DFT-r2SCAN gives LiAsF6·H2O in Imma an average second-order on-site IFC of Li atoms of 46 N/m, an average second-order on-site IFC of H atoms of 291 N/m, an average second-order on-site IFC of As atoms of 850 N/m, an average second-order on-site IFC of O atoms of 598 N/m and an average second-order on-site IFC of F atoms of 190 N/m.
HISS gives PdNiCu₂ (101̄0) in R3̄m (slab thickness = 4.5 Å) a calculated E_gap of 0.00 eV.
DFT-r2SCAN gives Na4PuO4(OH)3·2H2O in P-1 a ΔE_hull of 0.0 meV per atom, a cohesive energy of 3.99 eV atom⁻¹, a mass density of 3.54 g/cm3 and a ΔEf with SOC of -1.659 eV atom⁻¹.
r²SCAN+rVV10 gives Cs₃GaTe₃ in C2/m a ΔE_hull of 15 meV per atom, a cohesive energy of 2.93 eV atom⁻¹, a mass density of 4.39 g/cm3 and a ΔEf with SOC of -1.087 eV atom⁻¹.
HSE06+D3(BJ) predicts that Ti₄S₂Se₅Te in P3m1 has a calculated E_gap of 0.00 eV.
DFT-r2SCAN predicts that Sr8Ir2In in C2/m has an average volume per atom of 36.4 Å³/atom.
r²SCAN+SOC gives conduction-band electrons in Bi₂MgS₄ in C2/m a maximum S²σ/τ at room temperature of 9.3 ×10¹⁰ W/(m K² s), a maximum S²σ/τ at 600 K of 13 ×10¹⁰ W/(m K² s) and a maximum S²σ/τ at 900 K of 16 ×10¹⁰ W/(m K² s).
r²SCAN+U gives Ba5Co5O14 in C2 a Js of 0.32 T.